Calculated properties

Tm2YSiO5N (space group Cmc21) | r2SCAN | volume of the unit cell 503.6 Å³ | number of formula units Z 4
Y3Ru2Au (space group P4/mmm) | PET-OMat-S (machine-learned potential) | volume of the unit cell 125.3 Å³ | number of atoms in the cell 6
Lu4Sb3Se (space group Pmm2) | PET-OMat-S (machine-learned potential) | volume of the unit cell 222.3 Å³ | number of atoms in the cell 8
CsAuSe (space group Cmcm) | r²SCAN+rVV10 | volume of the unit cell 418.2 Å³ | number of atoms in the cell 12 | volume per atom 34.85 Å³
GeSi6C7 (space group R3m) | GFN1-xTB (tight binding) | volume of the unit cell (hexagonal axes) 479.5 Å³ | number of atoms in the cell 42
Mg5Zn (space group P2/m) | PBEsol | volume of the unit cell 249.4 Å³ | number of formula units Z 2 | volume per atom 20.78 Å³
Rb2AgBi (space group Cmcm) | r2SCAN | volume of the unit cell (Z = 4) 637.1 Å³ | volume per atom 39.82 Å³
Cr3W6Re2 (space group C2/m) | PBEsol | volume of the unit cell (Z = 2) 317.1 Å³